Simulation summary

| Crystal | Space group | Case | Theory | Remark | Result |
|---|---|---|---|---|---|
| MgCaRb$_{2}$Sb$_{2}$ | P$\bar{4}$m2, no. 115 | - | SOGGA | doubtful | harmonic mean of the directional hole effective masses 0.794 m₀ |
| Rh$_{2}$NaGeAs | I4mm, no. 107 | - | DFT-r2SCAN | - | imaginary part of the interband dielectric function at 3 eV 10; imaginary part of the interband dielectric function at 5 eV 5.5 |
| PdNbB | Pnma, no. 62 | (1 0 2) surface | DFT-r2SCAN | - | surface energy σ 2.53 J/m² |
| Ba$_{3}$GeS$_{5}$ | Pnma, no. 62 | - | r2SCAN+rVV10 | - | electric field gradient (EFG) V$_{zz}$ at germanium nuclei 1.34 ×10²¹ V/m²; EFG asymmetry parameter η at the Ge site 0.84; absolute value of the nuclear quadrupole coupling constant of germanium 6.34 MHz; highest NQR transition frequency for Ge 0.993 MHz |
| Ga$_{2}$Ni$_{3}$Mn | P$\bar{3}$m1, no. 164 | - | DFT-r2SCAN | - | distance between the nearest nickel and gallium atoms 2.45 Å; distance between the nearest manganese and nickel atoms 2.51 Å |
| double perovskite OsLa$_{2}$LiO$_{6}$ | - | - | DFT-r2SCAN | - | square root of the per-axis mean-square displacement (MSD) of Li at 0 K 0.088 Å; square root of the per-axis mean-square displacement (MSD) of La at 0 K 0.035 Å; square root of the per-axis mean-square displacement (MSD) of Os at 0 K 0.027 Å; square root of the per-axis mean-square displacement (MSD) of O at 0 K 0.058 Å |
| FeLu$_{2}$KO$_{6}$ | R$\bar{3}$, no. 148 | - | DFT-r2SCAN | - | lowest zone-center optical phonon frequency (negative if imaginary) 74.67 cm⁻¹ |
| Ru (0001) bonded to S-terminated Ti$_{2}$SC (0001) (211 MAX structure) | - | - | r2SCAN+rVV10 | - | reversible work per unit area to separate the interface into two free surfaces 2.65 J/m²; work of adhesion (capped at twice the metal surface energy) 2.65 J/m²; contact angle (CA) 101 °; interfacial separation 2.11 Å |
| ThTl$_{2}$Li$_{2}$S$_{4}$ | C2/m, no. 12 | - | DFT-r2SCAN | - | calculated E$_{g}$ 2.33 eV |
| non-crystalline As$_{29}$S$_{71}$ | - | - | r2SCAN+rVV10 | a learned potential made the glass; its conductivities tend to be high | Cahill-Watson-Pohl minimum thermal conductivity at T = 300 K 0.31 W/(m K); Cahill–Pohl κ$_{min}$ in the high-temperature limit 0.31 W/(m K); longitudinal speed of sound 2.46 km/s; transverse sound velocity v$_{t}$ 1.28 km/s |
| Mg$_{2}$C$_{3}$ | Pnnm, no. 58 | - | DFT-r2SCAN | - | α$_{V}$/3 at 1000 K 10.6 10⁻⁶/K; α$_{V}$/3 at 1300 K 10.8 10⁻⁶/K |
| Sn$_{2}$Nb$_{15}$Mg$_{3}$ | P$\bar{4}$m2, no. 115 | (1 1 0) surface | DFT-r2SCAN | - | surface energy σ 1.92 J/m² |